Computed values

According to HSE06, the Li_{i}–Li_{Zn} complex in wurtzite ZnO (remark: shallow levels aren't counted) has a sole stable charge state q of 0 e.